Crystal & Space group & Method & Remark & Result \\
\hline
RbTbSe2 & R-3m & r²SCAN & - & density 5.42 g/cm³; energy above competing phases -188 meV/atom \\
K2Sn2Se5 & C2/c & r²SCAN & - & density 4.27 g/cm³; energy above competing phases -5 meV/atom; cohesive energy 3.17 eV/atom \\
CrGeF$_4$ & #15 & GGA-PBEsol & not the ground state & density 4.000 g/cm³; mean distance to the nearest neighbour 1.983 Å; lattice constant a 7.295 Å; lattice constant b 11.14 Å; lattice constant c 5.342 Å; β of the conventional cell 129.9 ° \\
PtSi2P4 & P-3m1 & r²SCAN+rVV10 & - & density 4.34 g/cm³; energy above competing phases 153 meV/atom; cohesive energy 4.56 eV/atom \\
Pa$_2$Pb$_2$O$_7$ & #227 & r²SCAN+rVV10 & - & density 8.89 g/cm³; energy above competing phases 98 meV/atom; cohesive energy 6.51 eV/atom \\
Pb$_2$Cu & #136 & r²SCAN & - & density 9.92 g/cm³; energy above competing phases 207 meV/atom; cohesive energy 2.97 eV/atom; states at Fermi level 0.36 per eV per atom \\
AgCuSr$_6$ & #163 & r²SCAN & - & density 3.14 g/cm³; energy above competing phases 50 meV/atom; states at Fermi level 0.79 per eV per atom \\
a-Si$_{0.54}$Al$_{0.24}$La$_{0.22}$O$_{1.287}$N$_{0.322}$ & - & a learned potential & - & density 3.637 g/cm³; number density 73.95 atoms/nm³; mean coordination of the cations 4.756 \\